1. orthorhombic Au3BaCa (Cmcm): DFT-r2SCAN product of resistivity and electron mean free path along the least favourable axis 29.9 ×10⁻¹⁶ Ω m²
2. tetragonal La2Si2Sr (P4/mbm): DFT-r2SCAN product of resistivity and electron mean free path along the least favourable axis 48.7 ×10⁻¹⁶ Ω m²
3. orthorhombic Al5MgSc6 (Cmmm): DFT-r2SCAN product of resistivity and electron mean free path along the least favourable axis 27.1 ×10⁻¹⁶ Ω m²
4. BaLaAl (Cmcm): DFT-r2SCAN product of resistivity and electron mean free path along the least favourable axis 359 ×10⁻¹⁶ Ω m²
5. tetragonal ordered Hf0.5Zr0.5Ag2 (P4/mmm): DFT-r2SCAN product of resistivity and electron mean free path along the least favourable axis 39.1 ×10⁻¹⁶ Ω m², transport spin polarization Pt 12 %
6. Ti4Al3 (P6/mmm): DFT-r2SCAN product of resistivity and electron mean free path along the least favourable axis 21.1 ×10⁻¹⁶ Ω m²
7. monoclinic MnPd6Zn3 (P21/m): DFT-r2SCAN product of resistivity and electron mean free path along the least favourable axis 27.8 ×10⁻¹⁶ Ω m²
8. Hf5TiIn2 (I4/mmm): DFT-r2SCAN product of resistivity and electron mean free path along the least favourable axis 22.7 ×10⁻¹⁶ Ω m²